monoclinic Y3Pd2Ge4 (space group C2/m) by r²SCAN -> elastic constant C46 1.6 GPa
hexagonal Eu4OBr6 (space group P63mc) by r2SCAN+rVV10 -> vibrational free energy at 50 K 20 meV/atom, vibrational free energy at 100 K 13 meV/atom, vibrational free energy at 200 K -16 meV/atom, vibrational free energy at 298 K -56 meV/atom, vibrational free energy at 600 K -224 meV/atom, vibrational free energy at 1000 K -507 meV/atom
cubic CaRh2In (space group Fm-3m) by r²SCAN -> mean Bader basin volume V_Bader of Ca 11.3 Å^3, mean Bader basin volume V_Bader of Rh 20.9 Å^3, mean Bader basin volume V_Bader of In 17.4 Å^3
Pd7P3 (space group R-3) by r²SCAN -> shear modulus G 29.0 GPa, modulus of elasticity 82.0 GPa, Poisson's ratio 0.42, density ρ 9.42 g cm⁻³, hydrostatic bulk modulus 162 GPa, elastic anisotropy index Aᵁ 0.96; vs measured: Pd7P3 (rhombohedral, R3): density 9.53 g/cm³ (X-ray density, X-ray diffraction)
hexagonal LaRu3B2 (space group P6/mmm) by PBEsol -> net magnetic moment μ 0.00 μB/atom
monoclinic Y2PdGa (space group P21/m) by r2SCAN with the coupling to phonons -> electronic heat capacity coefficient γel (r2SCAN functional) 8.84 mJ/(mol K²)
monoclinic La2Co2In2C (space group C2/m) by r²SCAN -> E_f -0.31 eV/atom
SnS (100)/cubic BN (111)B interface by r2SCAN+rVV10 with HSE06 band edges -> VBO (SnS − BN) 0.50 eV, CBO (SnS − BN) -4.06 eV
orthorhombic Ca3Ni2Si3 (space group Cmcm) by r²SCAN -> ε2^inter(3 eV) 8.3, ε2^inter(5 eV) 6.0
orthorhombic SrAgPuS3 (space group Cmcm) by r²SCAN -> energy of cohesion 4.53 eV/atom, density ρ 6.20 g cm⁻³, energy of formation including the spin-orbit interaction -1.721 eV/atom
monoclinic CuRu2O6 (space group C2) by r2SCAN+U -> mean atomic volume 10.1 Å³/atom
MgNiRhO4 (space group Imma) by r2SCAN+U -> μ_Ni 1.56 μB, μ_Rh -0.42 μB